Calculated properties

fluorite-type CaF2, interstitial nickel (Ni_i) diffusion, net charge 0 | CCSD(T) embedded in RPA+ (remark: this method missed its lab check) | migration energy barrier for 3D percolation 0.72 eV